Computed values

At the r2SCAN+rVV10 shifted to the HSE06 gap level, NpIBr6 in C2/m shows a principal refractive index at 589 nm (axis close to the bc-plane normal) of 2.02, an index of refraction along b at a wavelength of 589 nm of 2.45 and a n (λ = 589 nm, E at 3° to c) of 2.93.